With DFT (r2SCAN), we obtain for ZrPt7 (I4/mmm) a NN Pt–Pt separation of 2.79 Å and a shortest Zr–Pt distance of 2.81 Å.

Calculations on F$_{\mathrm{S}}$ in monoclinic AgCdInS$_{3}$ (Cm, no. 8) (site 2a at 0.5 0 0.25, in the growth that favours it most) with r²SCAN+rVV10 with HSE06 band edges yield a defect formation energy ΔH$_{D}$,q (q = +1, E$_{F}$ = E$_{V}$) of 0.35 eV, a defect formation energy ΔH$_{D}$,q (q = 0, E$_{F}$ = E$_{V}$) of 1.58 eV and a defect formation energy ΔH$_{D}$,q (q = -1, E$_{F}$ = E$_{V}$) of 3.02 eV.

Calculations on rhombohedral Ca$_{2}$MnI$_{6}$ (R$\bar{3}$, no. 148) with r²SCAN+U+rVV10 yield a net magnetic moment μ of 0.0 Bohr magnetons per atom.

Calculations on CaIrInGa (Cmc21) with DFT (r2SCAN) yield a 5d orbital population per Ir atom (occupied states) of 8.3, an occupied Ir 5d band centre relative to E$_{F}$ of -2.37 eV, a 5s orbital population per In atom (occupied states) of 1.2, an occupied In 5s band centre relative to E$_{F}$ of -5.70 eV, a 5p orbital population per In atom (occupied states) of 2.2 and an occupied In 5p band centre relative to E$_{F}$ of -2.91 eV.

Calculations on trigonal WTiCo$_{8}$Al$_{2}$ (P3m1, no. 156) with PET-OMat-S (machine-learned potential) yield a minimum optical phonon frequency ω$_{min}$ at the Γ point (imaginary modes negative) of 68.44 cm⁻¹.

Calculations on Tl3La2HoTe6 (C2/m) with r²SCAN+rVV10 (remark: 4f levels left out) yield a hull distance of 5 meV/atom, a density ρ of 6.98 g/cm3 and a formation energy with SOC of -1.248 eV/atom.

With mTASK, we obtain for a 2D form of trigonal ZrSn$_{2}$S$_{6}$ (P$\bar{3}$1m, no. 162) (3 layers) an effective mass of electrons of 0.43 m₀.

Calculations on triclinic C$_{14}$H$_{10}$F$_{4}$N$_{2}$O$_{4}$ (P$\bar{1}$, no. 2) with r²SCAN+rVV10 yield a calculated direct gap E$_{g}$^dir of 3.11 eV.

With HSE06+SOC, we obtain for electrons in AgInTe2 (P-4m2) a maximum power factor per unit relaxation time (PF/τ) at 300 K of 3.1 ×10¹⁰ W/(m K² s), a maximum power factor per unit relaxation time (PF/τ) at 600 K of 11 ×10¹⁰ W/(m K² s) and a maximum power factor per unit relaxation time (PF/τ) at 900 K of 23 ×10¹⁰ W/(m K² s).

Calculations on trigonal InHfSbS$_{5}$ (P3m1, no. 156) with r²SCAN+rVV10 yield a net magnetic moment μ of 0.0 Bohr magnetons per atom.

Calculations on BaPtSb (P63/mmc) with r²SCAN+rVV10 yield a bare Drude plasma energy of 4.28 eV, a minimum unscreened plasma energy over polarizations of 1.14 eV, a lowest bulk plasmon energy of 2.92 eV, a width of the transparency window above the plasmon of 0.00 eV, a negative of the ratio of the real to the imaginary part of the permittivity at 633 nm of 0.40 and a solar absorptance of an opaque sample of 50 %.

Calculations on orthorhombic Fe$_{5}$Co$_{3}$ (Cmmm, no. 65) with DFT (r2SCAN) yield a (ρλ)_max (worst transport axis) of 14.5 ×10⁻¹⁶ Ω m² and a transport spin polarisation of 94 %.